Compound, Space group, System, Method, Energy of Mn²⁺'s emission from r2SCAN+U [eV]
tetragonal ordered Sr0.8Ca0.2O, I4/m, -, "r2SCAN+U, scaled to measurement", 1.97
orthorhombic ordered Mg0.8Cd0.2Se, Cmc2_1, ion: Mn2+, "r2SCAN+U, scaled to measurement", 2.39